Calculated properties

calcite-type vanadium borate, neutral Vac_B, B-rich regime / r2SCAN+U / change in net magnetic moment -3 μ_B
monoclinic Ca3ZnCoO6 in C2/c, monoclinic, neutral V_O, at (0.13, 0.09, 0.92), Wyckoff 8f, μ_O at the O-rich limit / r2SCAN+U / change in net magnetic moment 2 μ_B
monoclinic Cs2SnSe2S in C2/m, monoclinic, neutral V_Sn, Sn-rich regime / r2SCAN+rVV10 / change in net magnetic moment 0.0 μ_B
monoclinic ferric titanate in C2/c, monoclinic, neutral V_O, at (0.08, 0.33, 0.45), Wyckoff 8f, μ_O at the O-rich limit / r2SCAN+U / change in net magnetic moment 0.0 μ_B
tetragonal silicon disulfide in I-42d, tetragonal, neutral V_Si, Si-rich regime / r2SCAN / change in net magnetic moment 0.0 μ_B
chalcopyrite cadmium silicon arsenide in I-42d, tetragonal, neutral V_Si, Si-rich regime / r2SCAN (remark: ends as As on Si's site beside a vacancy of As) / change in net magnetic moment 0.0 μ_B
orthorhombic chromium(II) orthosilicate in Fddd, orthorhombic, neutral V_Si, Si-rich regime / r2SCAN+U / change in net magnetic moment 0.0 μ_B
monoclinic Bi5Fe2O12 in C2/m, monoclinic, neutral V_Fe, Fe-rich regime / r2SCAN+U (remark: Another defect let the crystal relax to a form that is 2 meV per atom lower, so the crystal is unstable at 0 K) / change in net magnetic moment 4 μ_B